First-principles data

Within r2SCAN meta-GGA, neutral interstitial N in Ca₃InN₃ (space group Cmcm, #63) (28-atom supercell, elemental reference states) is found to have an E_f of 1.00 eV.
A neutral O vacancy defect in cubic lutetium(III) oxide (under oxygen-rich conditions) was studied in r2SCAN meta-GGA, where its E_f equals 7.00 eV.
Within HSE06 hybrid DFT, a neutral As-on-In antisite (site 4 of 5) in In5AlAs6 (space group C2) (36-atom cell, from the pure elements) (remark: doubtful: it includes the strain energy of another functional's geometry) is found to have an E_f of 2.13 eV.
A neutral Ni vacancy (next to 4 Ni and 8 Pt) in Fe2Pt5Ni5 (space group C2/m) (36-atom cell, from the pure elements) was studied in r2SCAN meta-GGA, where its E_f equals 1.27 eV.
Within r2SCAN meta-GGA, a neutral Ti-on-As antisite (next to 3 Ti and 3 Zr) in Zr3TiSb2As2 (space group P3m1) (32-atom cell, from the pure elements) is found to have an E_f of 4.45 eV.
Within r2SCAN+rVV10, a neutral Ag vacancy defect in AgAlTeSe (space group I2₁2₁2₁, #24) (under silver-rich conditions) is found to have an E_f of 0.74 eV.
A neutral Mo vacancy defect (site 1 of 2) in a sheet of WMo₂Se₆ (27-atom supercell, elemental reference states) was studied in AM05 (remark: doubtful: it includes the strain energy of another functional's geometry), where its E_f equals 5.78 eV.
A neutral Y vacancy in YNi2B2C (space group I4/mmm) (Y-rich) was studied in r2SCAN meta-GGA, where its E_f equals 4.64 eV.
A neutral H interstitial in Rb2CdZn2O4 (space group C2/m) (36-atom cell, from the pure elements) was studied in DFT (PBEsol), where its E_f equals 0.52 eV.
A neutral As antisite on the Mg site in CsMg₂Zn₂As₃ (space group P4̄m2, #115) (32-atom supercell, elemental reference states) was studied in r2SCAN+D3(BJ), where its E_f equals 2.98 eV.
A neutral H interstitial in Cu6InO8Cl (space group Fm-3m) (32-atom cell, from the pure elements) was studied in DFT (PBEsol), where its E_f equals -0.39 eV.
A neutral Pt vacancy defect in LaPtGaN (space group P4/nmm, #129) (32-atom supercell, elemental reference states) was studied in r2SCAN meta-GGA, where its E_f equals 2.36 eV.
Within r2SCAN meta-GGA, a neutral Ag vacancy in Ag2HgGeS4 (space group I-42m) (Ag-rich) is found to have an E_f of 0.76 eV.
Within r2SCAN meta-GGA, a neutral Y vacancy defect in YSc₃O₆ (space group P2₁/m, #11) (under yttrium-rich conditions) is found to have an E_f of 12.42 eV.
A neutral F vacancy defect (site 5 of 6) in CsAg₃F₆ (space group P1, #1) (30-atom supercell, elemental reference states) was studied in r2SCAN meta-GGA, where its E_f equals 2.15 eV.
A neutral H interstitial in CoNiAs (space group P-62m) (27-atom cell, from the pure elements) was studied in DFT-LDA (remark: doubtful: it includes the strain energy of another functional's geometry), where its E_f equals 0.04 eV.